Formula & Symmetry & Theory & Cell volume V [Å³] & Number of atoms in the cell \\
\hline
Ag₂KPS₄ & I4̄2m & PET-OMat-S (machine-learned potential) & 373.9 & 16 \\